Computed values

r²SCAN run on cubic K2DyNpO6 (No. 225) finished: shortest Np–O bond length = 2.01 Å, shortest Dy–O bond length = 2.24 Å, shortest K–O bond length = 3.01 Å
SevenNet-l3i5 (machine-learned potential) run on tetragonal Ir5Pt (No. 123) finished: lowest optical phonon frequency at Γ (imaginary shown as negative) = 55.34 cm^-1
r²SCAN run on cubic Mn3Pt12Ga (No. 229) finished: mean atomic volume = 15 Å³/atom
HSE run on orthorhombic Ba3HfF10 (No. 63), interstitial hydrogen atom finished: (+/−) thermodynamic transition level above the valence band edge = 5.99 eV, (+/−) thermodynamic transition level below the conduction band edge = 2.96 eV
r2SCAN with HSE06 band edges run on RuSb on β-Ga2O3(001) (remark: this method failed its lab check) finished: Φ_Bn = 0.89 eV, Φ_Bp = 3.29 eV
r2SCAN+rVV10 run on magnesium oxide (100)/praseodymium oxybromide (001) interface finished: work per unit area to separate the interface into two free surfaces = 0.290 J/m², shortest interatomic distance across the interface = 3.08 Å, potential step due to the interface dipole = 0.199 eV
r2SCAN+rVV10 run on tetragonal Na2MnGe2Se6 (No. 140) finished: highest phonon frequency ω_max = 314 cm^-1, ⟨ω_ph⟩ = 145 cm^-1, equivalent Debye temperature for the first phonon frequency moment = 279 K, widest phononic band gap = 15 cm^-1, ZPE = 27.0 meV atom⁻¹, specific isochoric heat capacity c_v at T = 298 K = 0.362 kJ/(kg K)
r²SCAN run on orthorhombic LaPd2In4 (No. 62) finished: La 5d electron count per atom (filled states) = 2.3, centroid of the occupied La 5d PDOS (E_F = 0) = -2.33 eV, La 4f electron count per atom (filled states) = 0.2, centroid of the occupied La 4f PDOS (E_F = 0) = -1.50 eV, Pd 4d electron count per atom (filled states) = 9.3, centroid of the occupied Pd 4d PDOS (E_F = 0) = -3.20 eV